Calculations on the (11$\bar{2}$0) surface plane of Ca$_{2}$LuSbO$_{6}$ (space group #148) (8.6 Å film) with PBEsol+D3 yield a surface ionization energy of 5.6 eV.

With r²SCAN, we obtain for Ca$_{3}$Sn$_{2}$O$_{7}$ (space group #36) a magnetic moment of 0.0 μB per atom.

With r²SCAN, we obtain for CoSnAs (space group #14) an electrons per atom (filled shells, As 4s) of 1.7, a band centre from the Fermi level (filled shells, As 4s) of -11.09 eV, an electrons per atom (filled shells, As 4p) of 3.5 and a band centre from the Fermi level (filled shells, As 4p) of -3.49 eV.

With r²SCAN, we obtain for theta-copper dialuminide a density of 4.52 g/cm³, an energy above competing phases of 52 meV/atom, a cohesive energy of 3.85 eV/atom and a states at Fermi level of 0.32 per eV per atom. Experiment gives it a density of 4.42 g/cm³ (khatyrkite, calculated from X-ray cell, natural crystal with minor Zn).

With LDA, we obtain for a sheet of OsTlOCl$_{4}$ (space group #12) (2 layers) a work function of 6.5 eV.

With r²SCAN+rVV10, we obtain for NiGeS$_{3}$ (space group #12) a calculated band gap of 1.0 eV.

Calculations on BaGa2SiS6 (space group P1) (at 300 K) with r²SCAN yield a cubic forces at classical thermal displacements percent of harmonic of 17, a four phonon percent of heat carrying phonons scattering of 11 and a tunnelling percent of conductivity of 10.

Calculations on TiPd2CuAu (space group P21/m) with r²SCAN yield an interband ε2 (0.5 eV) of 48, an interband ε2 (0.75 eV) of 32, an interband ε2 (1 eV) of 25, an interband ε2 (1.25 eV) of 34, an interband ε2 (1.5 eV) of 33 and an interband ε2 (2 eV) of 29.

With HSE06, we obtain for Sb substituting for Se in CsGaSe$_{3}$ (space group #14) (site 4e at 0.05 0.68 0.86) (remark: further charges may be stable) a transition level above valence band (+1/-1) of 0.97 eV and a transition level below conduction band (+1/-1) of 1.76 eV.

With r²SCAN, we obtain for YZr$_{5}$N$_{4}$ (space group #12) a magnetic moment of 0.0 μB per atom.

Calculations on silicon calcium oxynitride glass (Si$_{0.68}$Ca$_{0.32}$O$_{0.517}$N$_{0.775}$) with r²SCAN+rVV10 (remark: a learned potential made the glass) yield a harmonic heat capacity (500 K) of 0.909 J/(g K) and a harmonic heat capacity (600 K) of 0.962 J/(g K).

With r²SCAN, we obtain for EuGa$_{2}$As$_{2}$O$_{7}$ (space group #155) an energy above hull of 48 meV/atom, a cohesive energy of 4.77 eV/atom and a density of 4.76 g/cm³.

With r²SCAN, we obtain for Hf$_{2}$ON$_{2}$ (space group #1) an elastic constant (C11) of 374 GPa, an elastic constant (C12) of 152 GPa, an elastic constant (C13) of 150 GPa, an elastic constant (C22) of 373 GPa, an elastic constant (C23) of 154 GPa and an elastic constant (C33) of 374 GPa.

With r²SCAN, we obtain for rock salt magnesium selenide (space group #225) (at 6 GPa) a calculated band gap of 2.6 eV. In the lab, MgSe (zinc blende, F-43m) at ambient pressure shows a band gap of 4.05 eV (300 K).

Calculations on RbCrVCl$_{6}$ (space group #149) with r²SCAN yield a magnetic moment of 0.7 μB per atom.

With r²SCAN, we obtain for Ca2CdTeO6 (space group P21/c) (at 300 K) a cubic forces at classical thermal displacements percent of harmonic of 15, a four phonon percent of heat carrying phonons scattering of 18 and a tunnelling percent of conductivity of 21.

With r²SCAN, we obtain for Pd5Pt4Si4 (space group I4/m) an elastic constant (C11) of 236 GPa, an elastic constant (C12) of 149 GPa, an elastic constant (C13) of 186 GPa, an elastic constant (C33) of 286 GPa, an elastic constant (C44) of 75.0 GPa and an elastic constant (C66) of 43.4 GPa.

With r²SCAN, we obtain for KCoO$_{2}$ (space group #129) (-1% biaxial strain in the (001) plane) (remark: not the ground state) a lowest optical phonon at the zone centre (negative if imaginary) of 101.1 cm⁻¹.

With r²SCAN, we obtain for TiAgAu$_{4}$ (space group #47) a field gradient Vzz (Ti) of -1.22 ×10²¹ V/m², a quadrupole coupling size (Ti) of 7.28 MHz, a highest NQR line (Ti) of 1.56 MHz and a field gradient Vzz (Ag) of 1.50 ×10²¹ V/m².

Calculations on nickel(II) pyrovanadate (Ni$_{2}$V$_{2}$O$_{7}$) (space group #14) (at 600 K) with r²SCAN+U yield a median free path (heat carriers) of 30 nm, a median speed (heat carriers) of 3.4 km/s and a median lifetime (heat carriers) of 6.4 ps.

Calculations on YCu10Zn2 (space group Fmmm) with r²SCAN yield a mean Bader charge (Y) of 1.77 e, a mean Bader charge (Cu) of -0.17 e and a mean Bader charge (Zn) of -0.01 e.

With r²SCAN, we obtain for Sc3MgN (space group Pm) a volume of 19 Å³ per atom.

With r²SCAN+rVV10, we obtain for CuGaBrCl$_{3}$ (space group #1) a band centre from the valence band top (filled shells, Br 4p) of -3.31 eV, an electrons per atom (filled shells, Cl 3p) of 5.4 and a band centre from the valence band top (filled shells, Cl 3p) of -3.96 eV.

Calculations on α-krypton(II) fluoride with DD-RSH-CAM yield a calculated smallest direct gap of 9.143 eV.